First-principles data

compound; space group; theory; remark; result
PdIn; Pm-3m; M06-SX; -; unit cell volume (Z = 1) 35.35 Å³
rhombohedral Tl2Ta3S6; R32, #155; r2SCAN; -; "unit cell volume (hexagonal axes) 719.3 Å³; number of atoms in the cell 33"
cubic RhAgTl2Cl6; Fm-3m, #225; OFR2; -; unit cell volume (40 atoms) 956.2 Å³
monoclinic TiLi2S3; C2/m, #12; HSE06; -; "unit cell volume (24 atoms) 390.0 Å³; volume per atom 16.25 Å³"
Ca3Pd2; R-3; r²SCAN+rVV10; -; "unit cell volume (hexagonal axes) 1144 Å³; number of formula units Z 9; volume per atom 25.43 Å³"
orthorhombic GaZn2Au6Hf3; Immm, #71; PBEsol; -; "unit cell volume 414.4 Å³; number of atoms in the cell 24; volume per atom 17.27 Å³"
orthorhombic ordered Cd0.5Zn0.5S; Pmc21, #26; r²SCAN+rVV10; -; "unit cell volume 176.1 Å³; number of atoms in the cell 8"
TiO2; C2/m; rigid-ion Morse (force field); -; "unit cell volume 214.2 Å³; number of atoms in the cell 18"
monoclinic AlSiS3; C2/m, #12; PET-MAD-S 1.6+D3(BJ) (machine-learned potential); doubtful: it relaxed to a cell whose proportions differ from the given one's by over 8%; "unit cell volume (Z = 4) 392.8 Å³; volume per atom 19.64 Å³"
hexagonal BaPtO3 (barium platinate); P6322, #182; r²SCAN+D3(BJ); -; "unit cell volume 171.5 Å³; number of formula units Z 2"
monoclinic PdSe6Cl2; P21/c, #14; r²SCAN+rVV10; -; "unit cell volume 466.0 Å³; number of formula units Z 2"
tetragonal AuRb4KO2Te; P4/mmm, #123; MACE-MPA-0 (machine-learned potential); -; "unit cell volume 302.5 Å³; number of atoms in the cell 9"
Sc2Sn2O5; P-1; r²SCAN+rVV10; -; "unit cell volume (Z = 2) 275.2 Å³; volume per atom 15.29 Å³"
LiGd2S3; C2/c; r²SCAN+rVV10; -; unit cell volume (24 atoms) 502.1 Å³
orthorhombic In2Al2V2Hf; Imm2, #44; r²SCAN-L; -; unit cell volume (14 atoms) 243.5 Å³
Ni2Sn3; R-3c; MACE-MPA-0 (machine-learned potential); -; unit cell volume (hexagonal axes, Z = 6) 605.7 Å³